## SrRh<sub>2</sub>Ir<sub>3</sub> [P6/mmm]
r2SCAN meta-GGA results
volume of the unit cell (6 atoms): 105.2 Å³
volume per atom: 17.53 Å³

## hexagonal C2 Na1 Sc2 Ta1 [P63/mmc, no. 194]
r2SCAN meta-GGA results
volume of the unit cell (12 atoms): 207.4 Å³
volume per atom: 17.28 Å³

## CsIrTe<sub>2</sub> [P-3m1]
HSE06 hybrid DFT results
volume of the unit cell (4 atoms): 123.5 Å³

## ThSi [Cmcm]
r2SCAN+rVV10 results
volume of the unit cell: 382.9 Å³
number of atoms in the cell: 16
volume per atom: 23.93 Å³

## LiMgPtSb [F-43m]
r2SCAN+rVV10 results
volume of the unit cell: 269.3 Å³
number of formula units Z: 4
volume per atom: 16.83 Å³

## CaAlGeN3 [P21]
r2SCAN meta-GGA results
volume of the unit cell (Z = 2): 150.4 Å³

## Tl<sub>3</sub>In<sub>3</sub>CrCl<sub>8</sub> [C2/m]
r2SCAN+U+rVV10 results
volume of the unit cell (Z = 2): 978.6 Å³

## KF [Fm-3m]
optB88-vdW results
volume of the unit cell (8 atoms): 151.9 Å³

## CdHg2Se3 [Cc]
DFT (PBEsol) results
volume of the unit cell: 686.4 Å³
number of formula units Z: 4

## WMo<sub>2</sub>S<sub>2</sub>Te<sub>4</sub> [P3m1]
rev-vdW-DF2 results
volume of the unit cell: 209.8 Å³
number of formula units Z: 1
volume per atom: 23.32 Å³

## V<sub>5</sub>Os [Cmmm]
HSE06 hybrid DFT results
volume of the unit cell: 156.4 Å³
number of atoms in the cell: 12
volume per atom: 13.04 Å³

## HoFe2B2 [I4/mmm]
r2SCAN meta-GGA results
volume of the unit cell (10 atoms): 115.5 Å³

## La<sub>2</sub>AlO<sub>3</sub>N [Cmcm]
r2SCAN meta-GGA results
volume of the unit cell: 364.3 Å³
number of formula units Z: 4

## WGeO<sub>4</sub> [P2/c]
DFT (PBE) results
volume of the unit cell: 173.9 Å³
number of formula units Z: 2
volume per atom: 14.49 Å³

## Ba2MgNiIn6 [R-3m]
r2SCAN meta-GGA results
volume of the unit cell (hexagonal axes): 867.3 Å³
number of atoms in the cell: 30

## Ga<sub>2</sub>BP<sub>3</sub> [P3m1]
PET-OMat-S (machine-learned potential) results
volume of the unit cell (Z = 1): 106.0 Å³

## Al<sub>4</sub>PAs<sub>2</sub>Sb [I-42m]
DFT (PBEsol) results
volume of the unit cell: 377.8 Å³
number of formula units Z: 2

## BaAgTeF [P4/nmm]
r2SCAN+rVV10 results
volume of the unit cell (Z = 2): 195.8 Å³

## GdZnPO [R-3m]
r2SCAN meta-GGA results
volume of the unit cell (hexagonal axes): 407.5 Å³
number of formula units Z: 6
volume per atom: 16.98 Å³

## HfTiN<sub>2</sub> [R-3m]
r2SCAN meta-GGA results
volume of the unit cell (hexagonal axes, 12 atoms): 127.4 Å³

## Zr<sub>4</sub>ZnGeC<sub>2</sub> [P-6m2]
DFT (PBE) results
volume of the unit cell: 135.5 Å³
number of atoms in the cell: 8
volume per atom: 16.94 Å³

## C<sub>4</sub>H<sub>5</sub>BrAtN<sub>3</sub> [P-1]
PET-MAD-S 1.6+D3(BJ) (machine-learned potential) results
volume of the unit cell (28 atoms): 412.0 Å³
volume per atom: 14.72 Å³

## Y2Zr2PbSb [Imma]
GAM results
volume of the unit cell (24 atoms): 638.5 Å³

## Ga<sub>7</sub>AlN<sub>2</sub>As<sub>6</sub> [R3]
DFT (PBE) results
volume of the unit cell (hexagonal axes): 908.3 Å³
number of formula units Z: 3
volume per atom: 18.92 Å³

## ZrCoPd<sub>2</sub> [P4/mmm]
r2SCAN meta-GGA results
volume of the unit cell (56 atoms): 840.0 Å³

## HgTe [F-43m]
DFT (PBEsol) results
volume of the unit cell (8 atoms): 277.8 Å³

## Ba2OSe [Pmmn]
r2SCAN+rVV10 results
volume of the unit cell: 233.6 Å³
number of atoms in the cell: 8

## KNa2Au3SbP [R3m]
vdW-DF results
volume of the unit cell (hexagonal axes): 645.0 Å³
number of formula units Z: 3

## WAs<sub>2</sub> [C2/m]
r2SCAN meta-GGA results
volume of the unit cell: 204.1 Å³
number of atoms in the cell: 12
volume per atom: 17.01 Å³

## Li<sub>7</sub>TaO<sub>6</sub> [R3]
HSE06 hybrid DFT results
volume of the unit cell (hexagonal axes, 42 atoms): 383.5 Å³

## RbAgC2N2 [R-3]
DFT (PBE) results
volume of the unit cell (hexagonal axes): 1492 Å³
number of atoms in the cell: 54
volume per atom: 27.62 Å³

## Au2SbSe [Cm]
PET-OMAD-S (machine-learned potential) results
volume of the unit cell: 171.1 Å³
number of atoms in the cell: 8
volume per atom: 21.39 Å³